Simulation summary

HSE predicts that SrFe2O4 (space group P21/m) has a calculated energy band gap of 2.92 eV.
r²SCAN gives HfZrGa (space group Fmmm) (at 300 K) (remark: metallic, and in good metals electrons carry most of the heat; the lattice part leaves out scattering by electrons, so may be too high) a phonon thermal conductivity (κ_ph) of 7.9 W/m-K, an isotopically pure κ_ph of 8.2 W/m-K, a lattice contribution to the thermal conductivity with 100 nm grains of 5.3 W/m-K, a phononic thermal diffusivity of 4.0 mm²/s, a constant-volume heat capacity of 1.99 MJ/(m³ K) and an anharmonic phonon linewidth as a percentage of phonon frequency (weighted by heat capacity) of 0.67.
G0W0@r2SCAN predicts that MgAl2O4 spinel (space group Fd-3m) (against: GaN) has a bandgap calculated with G0W0 of 8.74 eV.
r²SCAN gives BaMg2Ag (space group Cmcm) a resistivity × MFP, worst axis of 41.3 ×10⁻¹⁶ Ω m².
r2SCAN+rVV10 predicts that MgIn2Te2Se2 (space group C2) has a calculated min. direct gap of 1.54 eV and a calculated E_gap with SO coupling of 1.41 eV.
r2SCAN+rVV10 gives glassy ZTO (Sn:Zn = 53:47) (remark: a learned potential made the glass) a mass per unit volume of 6.201 g/cm³, a Young's modulus (Y) of 109.543 GPa, an average number of nearest neighbors per cation of 5.160, an average bond distance of 2.037 Å and a per-atom formation energy of -1.686 eV per atom.
r²SCAN predicts that non-crystalline Fe-B-W-Mn (29 at.% B, 14 at.% W and 12 at.% Mn, balance Fe) (remark: a learned potential made the glass) has a volumetric mass density of 9.41 g/cm³.
HSE gives HfZrMo2O10 (space group P-1) a calculated smallest valence-to-conduction band gap at the same k-point of 3.708 eV.
r²SCAN gives CaPd6Au2 (space group P42/mnm) an unscreened Drude plasma energy of 3.73 eV, a smallest principal Drude plasma energy ħω_p of 3.65 eV, a Q_LSP (−ε′/ε″) at 633 nm of 0.33, an absorptance averaged over the solar spectrum in the opaque limit of 38 %, a luminous transmittance of a 10 nm thick film of 29 % and a hyperbolic spectral bandwidth Δ(ħω) of 0.00 eV.
Experiment gives Ni2Si (Pnma) a bulk modulus of 147 GPa (Pbnm, third-order Birch-Murnaghan fit to 75 GPa, X-ray diffraction). r2SCAN0, Reuss's bound, as under hydrostatic pressure gives Ni2Si (space group Pnma) a bulk modulus K of 207 GPa.
r²SCAN gives In3AlN3As (space group Pm) (+2.4% biaxial strain in the (100) plane) an average volume per atom of 17.5 Å^3/atom.
r²SCAN predicts that La2AgP2O (space group C2/m) has an electron DOS mass m_de of 0.90 m₀, an effective DOS N_c (T = 300 K) of 2.1e+19 cm⁻³, an E_CB2 − E_CB1 of 0.77 eV, an effective mass (holes) of 0.55 m₀, a hole DOS mass m_dh of 1.1 m₀ and an effective density of states in the valence band at 300 K of 2.7e+19 cm⁻³.
r2SCAN+rVV10 with HSE06 band edges gives monolayer Bi2Te2S stacked on monolayer SnS2 (remark: this method failed a lab check: barrier for holes) a band offset VBM(SnS2) − VBM(Bi2Te2S) of -1.647 eV.
r2SCAN+U+rVV10 predicts that FeCl2F2 (space group Cmmm) has an average volume per atom of 18.1 Å^3/atom.
r²SCAN predicts that Sr4RhTi3O12 (space group C2/m) has an EFG V_zz (Sr) of -1.23 ×10²¹ V/m², an asymmetry parameter η of the Sr EFG tensor of 0.44, a Sr quadrupolar coupling magnitude of 9.10 MHz, a highest Sr NQR frequency of 1.49 MHz, an EFG V_zz (Rh) of 7.88 ×10²¹ V/m² and an asymmetry parameter η of the Rh EFG tensor of 0.87.
r²SCAN predicts that Ba3Zn3N4 (space group C2) has a magnetic moment per atom of 0.00 μ_B/atom.